Calculated properties

When W2YSi2C [P4/mmm, No. 123] is calculated with DFT-r2SCAN (remark: metallic, and in good metals electrons carry most of the heat), the electronic thermal conductivity from the Wiedemann–Franz law at room temperature is 17 W m-1 K-1, the Pugh ratio (K/G) is 1.97, the P-wave velocity V_P is 5.99 km s⁻¹, the transverse sound velocity is 3.30 km s⁻¹, the average sound velocity is 3.67 km s⁻¹, the Debye temperature (Θ_D) is 438 K and the theoretical minimum κ_L is 1.1 W m-1 K-1.

When a (111) slab of pyrite-type PdSb2 (outermost layer Sb, subsurface 4 Pd) is calculated with DFT-r2SCAN, the vacuum work function is 4.52 eV.